Simulation summary

compound; symmetry; case; observed; functional; result
tetragonal Ga6 In1 Zn1; P4/mmm, #123; -; -; PBEsol; lowest optical phonon frequency at Γ (imaginary shown as negative) -34.21 cm^-1
rock-salt ZnO; Fm-3m, #225; uniaxial [111] strain of -0.5%; "unstrained ZnO (P63mc): refractive index = 1.99 (powder, at 589 nm, average index); unstrained ZnO (wurtzite, P63mc): electronic permittivity = 3.72 (low temperature); unstrained ZnO (zincite, P63mc): size of the birefringence = 0.016 (at 589 nm, uniaxial positive)"; PBEsol+D4; "lowest optical phonon frequency at Γ (imaginary shown as negative) 243.1 cm^-1; average ε∞ 5.388; long-wavelength refractive index n∞ averaged over polarisation directions 2.321; refractive index difference ne − no -0.004"
tetragonal Ge1 Pb1 Te4; I422, #97; -0.5% (001) biaxial strain; -; LDA; lowest optical phonon frequency at Γ (imaginary shown as negative) -88.89 cm^-1
LuTiNO2; I212121; on the lattice of LaTiNO2; -; r²SCAN+D3(BJ); "lowest optical phonon frequency at Γ (imaginary shown as negative) -109.3 cm^-1; average ε∞ 7.223; long-wavelength refractive index n∞ averaged over polarisation directions 2.688"
TaTi2Al4; I4/mmm; -; -; PET-OMAD-S (machine-learned potential); lowest optical phonon frequency at Γ (imaginary shown as negative) 103.1 cm^-1
orthorhombic Pb3 S1 Se2 Sn1 Te1; Pmm2, #25; ε = +2% along [100], all other strain components zero; -; r2SCAN; lowest optical phonon frequency at Γ (imaginary shown as negative) -53.78 cm^-1
SnZr3SSe7; P3m1; -; -; rVV10; lowest optical phonon frequency at Γ (imaginary shown as negative) 16.10 cm^-1
hexagonal Al1 Ta2; P6_3/mmc, #194; -; -; PBEsol; lowest optical phonon frequency at Γ (imaginary shown as negative) 24.53 cm^-1
tetragonal Pt1 W1 Zr6; I4/mmm, #139; at p = 4.5 GPa; -; r2SCAN; lowest optical phonon frequency at Γ (imaginary shown as negative) 105.1 cm^-1
triclinic As1 S2 Te1; P1, #1; -; -; PET-OMat-S+D3(BJ) (machine-learned potential); lowest optical phonon frequency at Γ (imaginary shown as negative) 48.45 cm^-1
hexagonal Ge1 Ti1; P6_3/mmc, #194; -; -; HSE06; lowest optical phonon frequency at Γ (imaginary shown as negative) 162.6 cm^-1
trigonal Ba3 O9 Pb1 Sn2; P-3m1, #164; -; -; r2SCAN; lowest optical phonon frequency at Γ (imaginary shown as negative) 70.99 cm^-1
tetragonal Ca1 Nb2 Ru3; P4/mmm, #123; -; -; PBEsol; "lowest optical phonon frequency at Γ (imaginary shown as negative) 78.55 cm^-1; phonon resistivity ρph perpendicular to c at room temperature 29.02 micro-ohm cm; c-axis ρe-ph at room temperature 23.68 micro-ohm cm; electron-phonon mass enhancement parameter λ 0.186; mean free path le of conduction electrons at room temperature 17.23 nm"
orthorhombic Au3 Ca2 Ga1; Pmm2, #25; -; -; HSE06; lowest optical phonon frequency at Γ (imaginary shown as negative) 42.73 cm^-1
K2Li2PbO4; C2/m; -; -; MACE-MPA-0 (machine-learned potential); lowest optical phonon frequency at Γ (imaginary shown as negative) 59.85 cm^-1
trigonal Cd1 Cu3 S6 Zn2; P3m1, #156; -; -; r2SCAN; lowest optical phonon frequency at Γ (imaginary shown as negative) 30.52 cm^-1